Simulation summary

We ran PET-MAD-S 1.6+D3(BJ) (machine-learned potential) on Te2PtS6 (C2/m) and found that its volume of the conventional unit cell is 416.8 Å³ and its number of formula units Z is 2. We ran r2SCAN meta-GGA on Hf2PdAg (Fm-3m) (remark: doubtful) and found that its volume of the conventional unit cell is 300.6 Å³ and its number of formula units Z is 4. When Ba2Ag4Sn3As (P-4m2) is calculated with PET-OMAD-S (machine-learned potential), the volume of the conventional unit cell (Z = 1) is 250.8 Å³ and the volume per atom is 25.08 Å³. We ran GGA-PBE on Sc3P (Pnma) and found that its volume of the conventional unit cell is 329.4 Å³, its number of atoms in the cell is 16 and its volume per atom is 20.59 Å³. When CdSnPAs (R3m) is calculated with DFT-LDA, the volume of the conventional unit cell (hexagonal axes, 12 atoms) is 309.8 Å³ and the volume per atom is 25.81 Å³. We ran HSE06 hybrid DFT on LaPt12B6 (R-3m) and found that its volume of the conventional unit cell (hexagonal axes) is 817.5 Å³ and its number of formula units Z is 3. We ran r2SCAN meta-GGA on Na7CN2 (C2/m) and found that its volume of the conventional unit cell (Z = 8) is 1963 Å³. When Ca4HfTi3Si4O20 (P-1) is calculated with PBE0, the volume of the conventional unit cell is 377.0 Å³ and the number of atoms in the cell is 32. When MgCdHg3S5 (Imm2) is calculated with PET-OMat-S (machine-learned potential), the volume of the conventional unit cell is 519.4 Å³, the number of formula units Z is 2 and the volume per atom is 25.97 Å³. When Ge4TeSeS4 (P1) is calculated with PET-MAD-S 1.6 (machine-learned potential) (remark: doubtful: it relaxed to a cell whose proportions differ from the given one's by over 8%), the volume of the conventional unit cell is 342.6 Å³, the number of formula units Z is 1 and the volume per atom is 34.26 Å³. When wurtzite InP is calculated with PET-OMAD-S (machine-learned potential), the volume of the conventional unit cell (Z = 2) is 101.7 Å³ and the volume per atom is 25.42 Å³. We ran GGA-PBEsol on Hf2ZrVZn2Ga2 (C222) and found that its volume of the conventional unit cell is 264.6 Å³ and its number of formula units Z is 2. We ran HSE06+D3 on Sc4C3 (I-43d) and found that its volume of the conventional unit cell is 354.8 Å³, its number of formula units Z is 4 and its volume per atom is 12.67 Å³. When TiMoC2 (R3m) is calculated with r2SCAN meta-GGA, the volume of the conventional unit cell (hexagonal axes) is 123.1 Å³, the number of atoms in the cell is 12 and the volume per atom is 10.26 Å³. We ran SCAN on Ru2MoNi (P-6m2) and found that its volume of the conventional unit cell is 52.73 Å³, its number of atoms in the cell is 4 and its volume per atom is 13.18 Å³. We ran GGA-PBEsol on Ag2ZnTiTe4 (I-4) and found that its volume of the conventional unit cell (16 atoms) is 474.8 Å³. When C22H30MnN12O8 (P-1) is calculated with r2SCAN+rVV10, the volume of the conventional unit cell (Z = 1) is 657.0 Å³. We ran r2SCAN+rVV10 on C9H9N3O5 (P-1) and found that its volume of the conventional unit cell (Z = 2) is 484.1 Å³. We ran GFN1-xTB (tight binding) on Mo3ReS6Se2 (P3m1) (remark: doubtful: it relaxed to a cell whose proportions differ from the given one's by over 8%) and found that its volume of the conventional unit cell (12 atoms) is 218.1 Å³. We ran HSE06 hybrid DFT on In4Sn3O12 (P-1) and found that its volume of the conventional unit cell (38 atoms) is 460.2 Å³ and its volume per atom is 12.11 Å³. When CsK2TlCl4 (P2/m) is calculated with DFT-LDA, the volume of the conventional unit cell (8 atoms) is 247.5 Å³ and the volume per atom is 30.94 Å³. When Y2LuAlS6 (R3) is calculated with HSE06 hybrid DFT, the volume of the conventional unit cell (hexagonal axes, Z = 3) is 676.6 Å³. When chalcopyrite MgGeAs2 is calculated with MS2, the volume of the conventional unit cell (Z = 4) is 394.7 Å³ and the volume per atom is 24.67 Å³. When Cr3NaN (P-4m2) is calculated with GGA-PBE, the volume of the conventional unit cell is 67.48 Å³ and the number of formula units Z is 1.